Calculated properties

VW5Al2 [P-4m2] by r²SCAN → formation energy from the elements -0.14 eV per atom
Na2Ga2GeS6 [Fdd2] by vdW-DF-cx → formation energy from the elements -0.84 eV per atom
Y3VO6 [R3] by MS1 (remark: doubtful: it includes the strain energy of another functional's geometry) → formation energy from the elements -3.37 eV per atom
OY6 [P-31m] by HSE (remark: doubtful: it includes the strain energy of another functional's geometry) → formation energy from the elements -0.82 eV per atom
In3La2Sc [P4/mmm] by r²SCAN → formation energy from the elements -0.60 eV per atom
Li2Pd5Sb [I4/mmm] by LDA (remark: doubtful: it includes the strain energy of another functional's geometry) → formation energy from the elements -0.39 eV per atom
Ba6Ga5 [Immm] by r²SCAN → formation energy from the elements -0.34 eV per atom
HoNi10Si2 [P4/nmm] by r²SCAN → formation energy from the elements -0.42 eV per atom